PET-OMat-S (machine-learned potential) predicts that MnFeIr2Co2In2 (P-4m2) has a unit-cell volume of 117.7 Å³ and a number of formula units Z of 1.
SevenNet-0 (machine-learned potential) predicts that HfFeAg4 (F-43m) has a unit-cell volume (Z = 4) of 438.0 Å³.